{"compound": "rhombohedral CaBi₂Se₄", "space_group": "R3̄m", "method": "AMSET without the carriers' screening of phonons (r²SCAN's bands fitted to HSE06's, with spin-orbit coupling)", "n-type carrier mobility at 900 K computed with AMSET [cm²/Vs]": 19, "maximum n-type power factor at 900 K (AMSET) [μW/(cm K²)]": 2.6, "Seebeck coefficient calculated with AMSET at 900 K and an electron concentration of 10¹⁹ cm⁻³ [μV/K]": -265, "peak dimensionless figure of merit for electron carriers at 900 K with an assumed phonon thermal conductivity κph": 0.20, "AMSET-calculated n-type mobility at 900 K along the axis with the second-highest mobility [cm²/Vs]": 26, "intrinsic electron–polar-phonon scattering rate at 900 K [per ps]": 247.5}